Compound & Symmetry & Method & Remark & Result \\
\hline
AuRu(PO4)2 & P-1 & r2SCAN meta-GGA & - & total spin moment per formula unit 0.00 μB \\
NaZr6C2 & R-3m & r2SCAN meta-GGA & the magnetic order is undecided & total magnetic moment per formula unit 0.40 μB \\
Rb2KGe3Cl9 & P3c1 & r²SCAN+rVV10 & - & total magnetic moment per formula unit 0.00 μB \\
VCo4Ga3 & I4/mmm & r2SCAN meta-GGA & the magnetic order is undecided & net moment per formula unit 0.00 μB \\
WOCl3 & P42nm & DFT (PBE) & - & total spin moment 0.00 μB per formula unit \\
He2CoFeF6 & P2/m & r²SCAN+U & - & total spin moment 0.00 μB per formula unit \\
Bi2FeAlO6 & P4/mmm & DFT (PBE) & another spin order may be lower & net moment 2.36 μB per formula unit \\
V3In2Sn5 & Fmm2 & r2SCAN meta-GGA & - & total magnetic moment per formula unit 0.00 μB \\
Li2TiS3 & C2/m & r²SCAN+rVV10 & - & total spin moment 0.00 μB per formula unit \\
HfTeS & P-3m1 & rev-vdW-DF2 & - & net moment 0.00 μB per formula unit \\
Co3Ge2 & R-3m & BLYP & other calculations of this phase find no net moment & magnetic moment 0.84 μB per formula unit \\
RbHg2UCl6 & P-3m1 & r²SCAN+rVV10 & - & magnetic moment 0.00 μB/formula unit \\